Computed values

monoclinic Mn₄Pd₅Pt (C2/m, No. 12)
functional: DFT-r2SCAN
shear modulus of elasticity: 67.1 GPa
modulus of elasticity: 176 GPa
Poisson ratio: 0.31
ρ_calc: 10.6 g/cm³
bulk modulus (K): 155 GPa
universal elastic anisotropy index: 0.96

orthorhombic Cu₇Zn₂Ga₂ (Imm2, No. 44)
functional: r2SCAN+rVV10
ΔHf: -0.04 eV per atom

cubic V₂CrAl (F4̄3m, No. 216), double counting: fixed, bands: pbesol, kelvin: 600
functional: PBEsol+DMFT at 600 K with a fixed double counting
proportion of states on the magnetic ions at the poorer edge of the DMFT band gap, defined as 0 if the gap is absent or set by a broad band: 0.00 %

monoclinic Zn₂Si₂SbAs₃ (C2, No. 5)
functional: DFT-r2SCAN
max. EO coefficient rij: 3.58 pm/V
maximum electro-optic figure of merit n³r: 146 pm/V
maximum electro-optic figure of merit n³r/ε (ε along the field): 11.0 pm/V

tetragonal Hf₃Si₂ (P4/mbm, No. 127), Pd at the Si position, 12.5% Pd-doped
functional: LDA (VWN)
DOS within ~0.4 eV of EF: 0.762 states/eV per atom

cubic Dy₃InC (Pm3̄m, No. 221)
functional: DFT-r2SCAN
intraband plasma frequency: 0.70 eV
vF,rms: 2.50 ×10⁵ m/s
bulk resistivity × electron mean free path: 271 ×10⁻¹⁶ Ω m²

triclinic Y₃BiO₇ (P1̄, No. 2), Y antisite on the Bi site, 1b position, fractional coordinates 0, 0, 0.5, equilibrated with the material's decomposition products
functional: r2SCAN with HSE06 band edges
remark: further charges may be stable
E_f(q = -1, EF = E_VBM): 3.33 eV
E_f(q = -2, EF = E_VBM): 4.41 eV

monoclinic PaIBr₃ (C2/m, No. 12)
functional: r2SCAN+rVV10
occupation n_6d per Pa atom: 2.3
occupation n_5f per Pa atom: 1.8
normalized first moment of the occupied Pa 5f projected density of states about the VBM: -1.10 eV
occupation n_5p per I atom: 5.0
normalized first moment of the occupied I 5p projected density of states about the VBM: -3.01 eV
occupation n_4p per Br atom: 5.2

monoclinic Sr₂V₃O₉ (Cc, No. 9)
functional: r2SCAN+U
magnetic moment: 0.00 μB per atom

BaCe2ZnS5 (I4/mcm)
functional: r2SCAN shifted to the HSE06 gap
n∞: 2.38
high-frequency dielectric constant ε∞: 5.65
n at 589 nm: 2.52
optical birefringence (λ → ∞): 0.071
refractive-index anisotropy at 589 nm: 0.168
photon energy hν at the 1 per micron onset of direct absorption: 2.28 eV

monoclinic SrSc₂Si₃O₁₀ (P2₁/m, No. 11), at 600 kelvin
functional: DFT-r2SCAN
50% quantile of the κL-weighted phonon frequency distribution: 72 1/cm
90% quantile of the κL-weighted phonon frequency distribution: 318 1/cm

trigonal CdAl₂Br₆Cl₂ (P3̄, No. 147)
functional: DFT-r2SCAN
bandgap (r2SCAN, SOC not included): 3.72 eV

tetragonal NiPd₄Zn₃ (P4/mmm, No. 123)
functional: DFT-r2SCAN
absorption cross section per unit volume of a small sphere in water from 400 to 700 nm: 19 μm²/μm³
absorption cross section per unit volume of a small sphere in water from 700 to 1350 nm: 5.2 μm²/μm³

MnRu3 (Pmmn), (211) surface
functional: DFT-r2SCAN
vacuum work function: 4.70 eV

trigonal IrAsBr₂ (P3m1, No. 156)
functional: r2SCAN+rVV10
ΔE_hull: 49 meV/atom
cohesive energy per atom: 3.81 eV per atom
ρ_calc: 7.43 g/cm³
ΔHf (incl. SOC): -0.393 eV per atom

orthorhombic Cu₃Ge(100) covered by bcc Mo(110)
functional: r2SCAN+rVV10
work of separation: 3.73 J/m^2
smallest cross-interface atomic separation: 2.48 angstrom
contact potential difference Φ(Mo) − Φ(Cu₃Ge): -0.24 eV

NdBi2 (Cmcm), (010) surface
functional: r2SCAN+rVV10
surface energy per unit area: 0.73 J/m^2

orthorhombic CaYAgSe₂S (Cmcm, No. 63)
functional: DFT-r2SCAN
normalized first moment of the occupied S 3p projected density of states about the VBM: -2.95 eV

tetragonal BaSr₂Ca₃ (P4/mmm, No. 123)
functional: DFT-r2SCAN
stiffness coefficient c11: 14.1 GPa
stiffness coefficient c12: 14.9 GPa
stiffness coefficient c13: 10.5 GPa
stiffness coefficient c33: 15.6 GPa
stiffness coefficient c44: 10.8 GPa
stiffness coefficient c66: 13.9 GPa

trigonal PbYPuO₆ (P3̄1c, No. 163)
functional: r2SCAN+U
zz component of the Pb electric-field-gradient tensor in its principal axis system: 0.48 ×10²¹ V/m²
EFG asymmetry (Pb): 0.11
zz component of the Y electric-field-gradient tensor in its principal axis system: 8.31 ×10²¹ V/m²
EFG asymmetry (Y): 0.00
zz component of the O electric-field-gradient tensor in its principal axis system: 5.13 ×10²¹ V/m²
EFG asymmetry (O): 0.29

tetragonal ZrMoO₄ (I4₁/amd, No. 141)
functional: spin-polarised G₀W₀@HSE06 (with r2SCAN+U's spin-orbit coupling added)
CBM spin splitting (G0W0+SOC, HSE06 starting point): 0.28 eV
G0W0(HSE06) quasiparticle gap including SOC: 3.19 eV
energy of the lowest unoccupied d state above the CBM (G0W0 on HSE06, with SOC): 0.00 eV

tetragonal SrAg₆As₂ (P4/mmm, No. 123), at 12 gigapascals
functional: AM05
DOS within ~0.2 eV of EF: 0.335 states/eV per atom

(V₀.₂₅Nb₀.₇₅)₂B₃ (Cmcm, No. 63), configurationally random alloy
functional: DFT-r2SCAN
mixing energy per atom (ΔE_mix): 34.8 meV/atom
regular solution parameter Ω: 0.465 eV per shared site
ρ_calc: 6.77 g/cm³
excess volume relative to Vegard's law: 0.9 %

4H-SiC, W interstitial
functional: DFT-HSE06
E(4+/3+) - E_VBM: 0.15 eV
E_CBM - E(4+/3+): 2.99 eV
E(3+/2+) - E_VBM: 0.59 eV
E_CBM - E(3+/2+): 2.56 eV
E(2+/1+) - E_VBM: 1.21 eV
E_CBM - E(2+/1+): 1.93 eV